According to GGA-PBEsol, Hf3Ti2SnB8 (space group P-6m2, #187) has a ρ(300 K) for 8 nm × 8 nm wire of 25.4 uOhm cm. According to GGA-PBEsol, Na5Ca2N (space group R-3m, #166) has a ρ(300 K) for 8 nm × 8 nm wire of 14.6 uOhm cm. According to GGA-PBEsol, Er4GaS2 (space group Cmcm, #63) has a ρ(300 K) for 8 nm × 8 nm wire of 69.2 uOhm cm.